compound & symmetry & method & result \\
\hline
Cd3In2Se6 & R3 & r2SCAN+rVV10 & selenium 4p band centre (filled states only, valence band top at zero) -2.01 eV \\
CsPaBr6 & R-3m & r2SCAN+rVV10 & bromine 4p band centre (filled states only, valence band top at zero) -1.42 eV \\
cubic RbPbCl3 & - & r2SCAN+rVV10 & chlorine 3p band centre (filled states only, valence band top at zero) -3.14 eV \\
CsBa2PaS5 & Immm & r2SCAN+rVV10 & protactinium 5f band centre (filled states only, valence band top at zero) -1.25 eV; electron occupation of the 3p subshell per sulfur atom 4.9; sulfur 3p band centre (filled states only, valence band top at zero) -1.55 eV \\
KTl2TiBr6 & P-1 & r2SCAN+U+rVV10 & titanium 3d band centre (filled states only, valence band top at zero) -2.23 eV; electron occupation of the 4p subshell per bromine atom 5.5; bromine 4p band centre (filled states only, valence band top at zero) -2.43 eV \\
Tl3FeCl6 & Cmc2_1 & r2SCAN+U+rVV10 & chlorine 3p band centre (filled states only, valence band top at zero) -2.20 eV \\
CsRbSiTeS2 & C2/m & r2SCAN+rVV10 & tellurium 5s band centre (filled states only, valence band top at zero) -9.80 eV; electron occupation of the 5p subshell per tellurium atom 4.8; tellurium 5p band centre (filled states only, valence band top at zero) -1.02 eV; electron occupation of the 3p subshell per sulfur atom 4.9; sulfur 3p band centre (filled states only, valence band top at zero) -2.60 eV \\
CaYCuTeS2 & Cmcm & r2SCAN meta-GGA & tellurium 5p band centre (filled states only, valence band top at zero) -2.88 eV; electron occupation of the 3p subshell per sulfur atom 5.0; sulfur 3p band centre (filled states only, valence band top at zero) -3.59 eV \\
KPbVBr6 & P-31c & r2SCAN+U+rVV10 & vanadium 3d band centre (filled states only, valence band top at zero) -1.86 eV; electron occupation of the 4p subshell per bromine atom 5.5; bromine 4p band centre (filled states only, valence band top at zero) -1.97 eV \\
Pb7SBr12 & R-3 & r2SCAN+rVV10 & bromine 4p band centre (filled states only, valence band top at zero) -1.92 eV \\
ZnIn2S4 & P63mc & r2SCAN+rVV10 & sulfur 3p band centre (filled states only, valence band top at zero) -3.16 eV \\
Rb3Sc2TiSe6 & C2/m & r2SCAN+rVV10 & selenium 4p band centre (filled states only, valence band top at zero) -2.95 eV \\
ScPSe3S & P-1 & r2SCAN+rVV10 & sulfur 3p band centre (filled states only, valence band top at zero) -2.47 eV \\
BaAg2ZrS4 & I222 & r2SCAN+rVV10 & sulfur 3p band centre (filled states only, valence band top at zero) -3.49 eV \\
GeSbS & Pnna & r2SCAN+rVV10 & antimony 5p band centre (filled states only, valence band top at zero) -2.15 eV; electron occupation of the 3p subshell per sulfur atom 4.5; sulfur 3p band centre (filled states only, valence band top at zero) -2.64 eV \\
ordered CdSnSb0.5P1.5 & C2 & r2SCAN+rVV10 & antimony 5s band centre (filled states only, valence band top at zero) -9.03 eV; electron occupation of the 5p subshell per antimony atom 3.9; antimony 5p band centre (filled states only, valence band top at zero) -2.17 eV; electron occupation of the 3p subshell per phosphorus atom 4.1; phosphorus 3p band centre (filled states only, valence band top at zero) -2.79 eV \\
CsLiGa2I8 & R-3 & r2SCAN+rVV10 & iodine 5p band centre (filled states only, valence band top at zero) -1.35 eV \\